At the LDA level, WC-type VN in P-6m2 shows a unit cell volume of 16.33 Å³, a number of formula units Z of 1 and a volume per atom of 8.166 Å³. According to PET-OMat-S (machine-learned potential), InSb in P63/mmc has a volume of the unit cell of 118.4 Å³ and a number of formula units Z of 2. According to PBE, tetragonal CsLiPt₃Ga₄ intermetallic in No. 123 has a volume of the conventional unit cell (9 atoms) of 199.1 Å³. At the r2SCAN level, MoWTl2O8 in Immm shows a unit cell volume of 316.6 Å³ and a number of formula units Z of 2. According to r2SCAN, tetragonal MnCoIr₆ intermetallic in No. 123 has a volume of the conventional unit cell of 109.9 Å³, a number of formula units Z of 1 and a volume per atom of 13.74 Å³. According to optB88-vdW, tetragonal WMo₃ intermetallic in No. 123 has a unit cell volume of 63.98 Å³ and a number of formula units Z of 1. According to PET-MAD-S 1.6 (machine-learned potential), tetragonal Au₂PdIn intermetallic in No. 123 has a unit cell volume of 70.08 Å³, a number of atoms in the cell of 4 and a volume per atom of 17.52 Å³. At the PET-OMat-S (machine-learned potential) level, monoclinic Cd₅ZnS₄TeSe in No. 6 shows a cell volume V (12 atoms) of 326.5 Å³ and a volume per atom of 27.21 Å³. At the r2SCAN level, ScMg2Ag in Cmcm shows a volume of the conventional unit cell of 338.2 Å³, a number of atoms in the cell of 16 and a volume per atom of 21.14 Å³. At the r2SCAN+rVV10 level, Rb2Ca2US6 in C2/m shows a volume of the unit cell (22 atoms) of 641.7 Å³. According to PBEsol, orthorhombic CuAlTe₂ (copper aluminum telluride) in No. 25 has a unit-cell volume (4 atoms) of 107.6 Å³. According to PBEsol, tetragonal Hf₄ZrRh intermetallic in No. 123 has a volume of the conventional unit cell of 120.0 Å³ and a number of atoms in the cell of 6.